Simulation summary

Compound, Symmetry, Method, Result
Zr2Pd2AgAuIn2, P-4m2, r2SCAN, "n(Au 5d) per atom summed over filled states 9.5; gold 5d band centre (filled states only, Fermi level at zero) -5.36 eV; n(In 5s) per atom summed over filled states 1.2; indium 5s band centre (filled states only, Fermi level at zero) -6.43 eV; n(In 5p) per atom summed over filled states 2.6; indium 5p band centre (filled states only, Fermi level at zero) -3.06 eV"
cubic GaPtTi6, "Pm-3, cubic", r2SCAN, "n(Ga 4p) per atom summed over filled states 2.8; gallium 4p band centre (filled states only, Fermi level at zero) -2.42 eV"
monoclinic As2O7VZn, "P2_1/c, monoclinic", r2SCAN+U, n(Zn 3d) per atom summed over filled states 9.9; occupied Zn 3d band center relative to the valence band maximum -5.32 eV; n(V 3d) per atom summed over filled states 3.0; occupied V 3d band center relative to the valence band maximum -3.18 eV; n(As 4s) per atom summed over filled states 1.0; occupied As 4s band center relative to the valence band maximum -8.15 eV
tetragonal In2Ni2RhSc5, "P4/mbm, tetragonal", r2SCAN, "n(In 5s) per atom summed over filled states 1.2; indium 5s band centre (filled states only, Fermi level at zero) -5.94 eV; n(In 5p) per atom summed over filled states 2.6; indium 5p band centre (filled states only, Fermi level at zero) -2.62 eV"